First-principles data

* NiCuAl (space group No. 74), under 4.5 GPa pressure: DFT-HSE06 mean atomic volume 12 A^3/atom
* GeBrF (space group No. 33): DFT-r2SCAN net spin moment 0.0 μB/atom
* Pb2CdOsO6 (space group P21/c): DFT-HSE06 computed bandgap 0.0 eV
* Sr2MgSbAs (space group No. 36): r2SCAN and r2SCAN+rVV10 index of refraction for a-polarized light 2.843, index of refraction for b-polarized light 2.792, nc 2.842
* CdFePa2O8 (space group No. 82): r2SCAN shifted to the HSE06 gap computed absorption threshold measured from the band-gap energy 0.08 eV, direct-transition absorption onset at α = 10 × 10⁴ cm⁻¹ 1.99 eV, 589 nm absorption coefficient due to k-conserving transitions 6.9 per μm, η_max of an ideal 0.5 μm thick solar cell (direct transitions only) 25.0 %
* ScBiS3 (space group R3c): DFT-HSE06 computed min. direct gap 2.504 eV
* PdNiIn4 (space group No. 123): PET-OMat-S (machine-learned potential) elastic stiffness constant C44 26.67 GPa, νH 0.340, longitudinal sound speed in the polycrystalline material 3.655 km s⁻¹, polycrystalline transverse sound velocity 1.801 km s⁻¹, θD from the mean sound velocity 217.0 K
* CaGa5Si3 (space group No. 63): DFT-r2SCAN net spin moment 0.0 μB/atom
* MgV4O8 (space group No. 8): r2SCAN+U ratio of bulk modulus to shear modulus 2.29, longitudinal acoustic velocity 7.41 km s⁻¹, vt 3.89 km s⁻¹, mean sound velocity vm 4.35 km s⁻¹, Debye temp. 574 K, lower limit of lattice thermal conductivity 1.7 W/mK
* Co4GeAs3 (space group No. 6): DFT-r2SCAN compression modulus 171 GPa
* ZnNbVO6 (space group No. 8): DFT-PBEsol electron effective mass 2.33 mₑ
* TiVTe4 (space group No. 12): r2SCAN+rVV10 D(EF) with spin-orbit interaction 0.45 per eV per atom